At the r2SCAN+U level, monoclinic Ni2VO3(PO4) (Cm, #8) shows a vibrational free energy (50 K) of 82 meV/atom, a vibrational free energy (100 K) of 81 meV/atom, a vibrational free energy (200 K) of 73 meV/atom, a vibrational free energy (298 K) of 58 meV/atom, a vibrational free energy (600 K) of -19 meV/atom and a vibrational free energy (1000 K) of -175 meV/atom.

At the r2SCAN+rVV10 level, tetragonal AgCuCdSnSe4 (I-4, #82) shows a vibrational free energy (50 K) of 22 meV/atom, a vibrational free energy (100 K) of 15 meV/atom, a vibrational free energy (200 K) of -12 meV/atom, a vibrational free energy (298 K) of -51 meV/atom, a vibrational free energy (600 K) of -213 meV/atom and a vibrational free energy (1000 K) of -489 meV/atom.

At the r2SCAN+rVV10 level, rhombohedral Cs3Er2Br9 (R-3c, #167) shows a vibrational free energy (50 K) of 14 meV/atom, a vibrational free energy (100 K) of 4 meV/atom, a vibrational free energy (200 K) of -32 meV/atom, a vibrational free energy (298 K) of -80 meV/atom, a vibrational free energy (600 K) of -270 meV/atom and a vibrational free energy (1000 K) of -582 meV/atom.

At the r2SCAN level, monoclinic Sr2TiO(PO4)2 (Cc, #9) shows a vibrational free energy (50 K) of 83 meV/atom, a vibrational free energy (100 K) of 82 meV/atom, a vibrational free energy (200 K) of 73 meV/atom, a vibrational free energy (298 K) of 58 meV/atom, a vibrational free energy (600 K) of -22 meV/atom and a vibrational free energy (1000 K) of -181 meV/atom.

At the r2SCAN level, trigonal Li2ThP2 (P-3m1, #164) shows a vibrational free energy (50 K) of 45 meV/atom, a vibrational free energy (100 K) of 42 meV/atom, a vibrational free energy (200 K) of 30 meV/atom, a vibrational free energy (298 K) of 8 meV/atom, a vibrational free energy (600 K) of -101 meV/atom and a vibrational free energy (1000 K) of -302 meV/atom.

According to r2SCAN, CaIrO4 (P21) has a vibrational free energy (50 K) of 66 meV/atom, a vibrational free energy (100 K) of 65 meV/atom, a vibrational free energy (200 K) of 56 meV/atom, a vibrational free energy (298 K) of 39 meV/atom, a vibrational free energy (600 K) of -47 meV/atom and a vibrational free energy (1000 K) of -216 meV/atom.

At the r2SCAN level, TiP-type zirconium monoarsenide shows a vibrational free energy (50 K) of 32 meV/atom, a vibrational free energy (100 K) of 29 meV/atom, a vibrational free energy (200 K) of 12 meV/atom, a vibrational free energy (298 K) of -15 meV/atom, a vibrational free energy (600 K) of -143 meV/atom and a vibrational free energy (1000 K) of -373 meV/atom.

At the r2SCAN level, TbFe2B2 (I4/mmm) shows a vibrational free energy (50 K) of 57 meV/atom, a vibrational free energy (100 K) of 56 meV/atom, a vibrational free energy (200 K) of 45 meV/atom, a vibrational free energy (298 K) of 26 meV/atom, a vibrational free energy (600 K) of -69 meV/atom and a vibrational free energy (1000 K) of -252 meV/atom.

According to r2SCAN, tetragonal ordered ZnSn0.5Ge0.5As2 (I-4, #82) has a vibrational free energy (50 K) of 30 meV/atom, a vibrational free energy (100 K) of 26 meV/atom, a vibrational free energy (200 K) of 6 meV/atom, a vibrational free energy (298 K) of -25 meV/atom, a vibrational free energy (600 K) of -162 meV/atom and a vibrational free energy (1000 K) of -404 meV/atom.

At the r2SCAN level, orthorhombic Y2Cu2O5 (Pna21, #33) shows a vibrational free energy (50 K) of 58 meV/atom, a vibrational free energy (100 K) of 57 meV/atom, a vibrational free energy (200 K) of 47 meV/atom, a vibrational free energy (298 K) of 29 meV/atom, a vibrational free energy (600 K) of -64 meV/atom and a vibrational free energy (1000 K) of -244 meV/atom.

At the r2SCAN level, LaYO2(CN2) (P3m1) shows a vibrational free energy (50 K) of 81 meV/atom, a vibrational free energy (100 K) of 79 meV/atom, a vibrational free energy (200 K) of 69 meV/atom, a vibrational free energy (298 K) of 52 meV/atom, a vibrational free energy (600 K) of -36 meV/atom and a vibrational free energy (1000 K) of -206 meV/atom.

According to r2SCAN, monoclinic B3AsO6 (C2, #5) has a vibrational free energy (50 K) of 116 meV/atom, a vibrational free energy (100 K) of 115 meV/atom, a vibrational free energy (200 K) of 108 meV/atom, a vibrational free energy (298 K) of 97 meV/atom, a vibrational free energy (600 K) of 36 meV/atom and a vibrational free energy (1000 K) of -93 meV/atom.